DFT results

With r2SCAN+rVV10, we obtain for TaO2(100) on top of AlAsO4(01-12), fit 2 (remark: this method failed a lab check: work of separation) a work of separation of 1.75 J/m².

Calculations on Rb8H3Cl4F [R-3m] with r2SCAN+rVV10 yield an energy above hull of 21 meV/atom, a cohesive energy of 2.83 eV/atom and a density of 2.94 g/cm³.

Calculations on TiW2Sn [Ama2] with PBEsol+DMFT yield a largest lasting moment of a d shell in the paramagnet of 0.083 μB, a largest instantaneous moment of a d shell of 1.610 μB and a mass enhancement of the quasiparticles of 1.053.

With r²SCAN, we obtain for Ir3Co [I4/mmm] (-2% uniaxial strain along [001]) a net magnetic moment of 0.7 μB/atom.